DFT results

DFT (r2SCAN) gives RhSbAs (P2$_{1}$/c, No. 14) a distance to the next valence band of 0.00 eV.

DFT (r2SCAN) gives BiInV$_{2}$O$_{8}$ (P$\bar{3}$m1, No. 164) a distance to the next valence band of 0.53 eV.

DFT (r2SCAN) gives Rb$_{2}$CdSnO$_{4}$ (I$\bar{4}$, No. 82) a distance to the next valence band of 0.27 eV.

DFT (r2SCAN) gives Ag$_{2}$In$_{2}$GeS$_{6}$ (Cc, No. 9) a distance to the next valence band of 0.06 eV.

DFT (r2SCAN) gives SrZnTeO$_{5}$ (C2/c, No. 15) a distance to the next valence band of 0.01 eV.

r²SCAN+rVV10 predicts that CsLiPm$_{2}$S$_{4}$ (Cmcm, No. 63) has a distance to the next valence band of 0.00 eV.

r²SCAN+rVV10 gives Cs$_{2}$PtBrCl$_{5}$ (I4mm, No. 107) a distance to the next valence band of 0.00 eV.

r²SCAN+rVV10 predicts that CuP$_{4}$Se$_{3}$I (Cmce, No. 64) has a distance to the next valence band of 0.15 eV.